First-principles data

[DFT-HSE06] monoclinic Cd1 Pt5 in #12: unit-cell volume (12 atoms) = 188.1 Å³